4H-SiC: theory against experiment

Heat capacity at 300 K: calculated: r²SCAN 26.66 J/(K mol SiC); GGA-PBEsol 27.24 J/(K mol SiC); PET-OMAD-S (machine-learned potential) 27.42 J/(K mol SiC) | lab: 27.6 J/(mol K) (heat capacity, 4H, 298 K); 28 J/(mol K) (heat capacity, 4H)
Young's modulus: calculated: GGA-PBEsol 436.1 GPa; GFN1-xTB (tight binding) 331.8 GPa; GGA-PBE 432.3 GPa; PET-MAD-S 1.6 (machine-learned potential) 403.8 GPa; EDIP (force field) 372.9 GPa; PET-OMAD-S (machine-learned potential) 415.5 GPa; PET-OMat-S (machine-learned potential) 430 GPa; r2SCAN+rVV10 469 GPa; HSE06 471.1 GPa; LDA 451.8 GPa; SevenNet-0 (machine-learned potential) 306.9 GPa; r²SCAN 468 GPa | lab: 440 GPa (4-layer polytype, ceramic, mixed 4H/6H, powder with 0.22 wt% O, 3.19 g/cm3); 480 GPa (4H, single crystal, 298 K, p-type layer, doubly-clamped beams, resonant beam frequency); 399.9 GPa (α (4H reflection used), ceramic, hot isostatically pressed, ground lengthwise, mechanical bending)
C12: calculated: PET-MAD-S 1.6 (machine-learned potential) 107.7 GPa; PET-OMAD-S (machine-learned potential) 111.9 GPa; GGA-PBEsol 114.2 GPa; GFN1-xTB (tight binding) 124.5 GPa; HSE06 114.9 GPa; LDA 114.6 GPa; r²SCAN 108.6 GPa; PET-OMat-S (machine-learned potential) 102.8 GPa | lab: 95 GPa (hexagonal (4H, 6H), single crystal, one value given for both 4H and 6H)